First-principles data

formula & symmetry & functional & maximum local magnetic moment [Bohr magnetons] & spontaneous magnetization [T] & Fermi-level spin polarization magnitude [%] & magnetic energy difference ΔE = E$_{other}$ − E$_{FM}$ (lowest-energy other order) [meV per magnetic atom] \\
\hline
CoPdBeAl & P4mm & r2SCAN & 0.84 & 0.00 & 0.0 & -35.8 \\